Sr2Ag4ZnGa3 (space group P-4m2) was studied in r2SCAN, where its shear modulus equals 16.6 GPa, its Young's modulus equals 45.7 GPa, its Poisson ratio equals 0.37, its density equals 6.71 g/cm³, its hydrostatic bulk modulus equals 60.6 GPa and its universal anisotropy index equals 1.4. amorphous Fe85B10Co5 alloy was studied in r2SCAN (remark: a learned potential made the glass), where its harmonic heat capacity (500 K) equals 0.465 J/(g K) and its harmonic heat capacity (600 K) equals 0.472 J/(g K). Within r2SCAN, Sc4RuCu2 (space group R-3m) is found to have a shear modulus of 41.2 GPa, a Young's modulus of 106 GPa, a Poisson ratio of 0.29, a density of 5.18 g/cm³, a hydrostatic bulk modulus of 83.3 GPa and a universal anisotropy index of 0.64. Within PET-OMat-S (machine-learned potential), CsPbI3 (space group Cmcm) (remark: without LO-TO splitting) is found to have a highest zone-center phonon frequency of 100 cm⁻¹. Within r2SCAN with HSE06 band edges, a vacant Zn site in ordered Mg0.5Cd0.25Zn0.25S (space group I-42m) (remark: further charges may be stable) is found to have an emission width at 300 K (electron capture at charge -1) of 0.42 eV. Antisite Ba on the Cd sublattice in barium cadmium tantalate (space group P-3m1) was studied in DD-RSH-CAM, where its transition level above valence band (+2/0) equals 2.10 eV and its transition level below conduction band (+2/0) equals 4.19 eV. Within r2SCAN, AlBiO3 (space group C2/m) is found to have a lowest optical phonon at the zone centre (negative if imaginary) of 72.95 cm⁻¹. RbKFe2Cl8 (space group C2/m) was studied in r2SCAN+U+rVV10, where its formation energy equals -1.47 eV per atom. Within r2SCAN+rVV10 with HSE06 band edges, Cm ScAl3N4(010) [wurtzite (11-20)] on Pnma NaMgF3(010) is found to have a valence offset (film less substrate) of 4.26 eV and a conduction offset (film less substrate) of -0.31 eV. CH3N3O2Se (space group P-1) ((010) in-plane biaxial strain of +1.6%, no out-of-plane cell relaxation) was studied in mBEEF, where its calculated band gap equals 4.14 eV. Within r2SCAN, MnPt2Pd8 (space group C2/m) (spins ferromagnetic) is found to have a density of states within about 0.4 eV of the Fermi level of 1.149 states/eV per atom, a spin polarisation near the Fermi level of -10.68 % and a largest spin moment on one atom of 4.273 μB. Within r2SCAN+SOC, Ru2CuAl6 (space group C2/m) (Immm ordering) is found to have a density of states within about 0.4 eV of the Fermi level of 0.454 states/eV per atom. BeO(10-10) with a CsH(100) overlayer was studied in r2SCAN+rVV10, where its work of separation equals 0.73 J/m², its shortest distance across equals 1.57 Å and its interface dipole equals -2.80 eV. Sr3In2O4Te2 (space group R-3m) (external pressure of 3 GPa) was studied in HSE12, where its density of states within about 0.4 eV of the Fermi level equals 0.218 states/eV per atom. Within r2SCAN, Y4CuO7 (space group C2/m) is found to have a gap slope with pressure of -1.5 meV/GPa, a calculated gap slope with log volume of 0.20 eV, a calculated least direct gap slope with log volume of 0.13 eV, a log moment slope with log volume of 0.34 and a hydrostatic bulk modulus of 133 GPa. Within HSEsol, ordered InAs0.75Sb0.25 (space group R3m) is found to have a volume of 29.2 Å³ per atom.